Benchmark for Fe3Al2Si3O12 (Ia-3d)

Density
- measured: 4.25 g/cm³ (almandite (garnet), printed as specific gravity)
- measured: 4.318 g/cm³ (garnet (almandine))
- measured: 4.32 g/cm³ (almandine garnet, from specific gravity)
- calculated, r2SCAN meta-GGA: 4.33 g/cm³
- calculated, r2SCAN+U: 4.31 g/cm³
- calculated, HSE06 hybrid DFT: 4.32 g/cm³

C11
- measured: 304.8 GPa (almandine garnet, single crystal, 293 K, natural garnet)
- calculated, DFT (PBEsol): 278 GPa
- calculated, HSEsol: 320 GPa
- calculated, DFT-LDA: 299 GPa
- calculated, PBE0: 304 GPa
- calculated, r2SCAN+U: 307 GPa
- calculated, B3LYP: 288 GPa
- calculated, HSE06 hybrid DFT: 303 GPa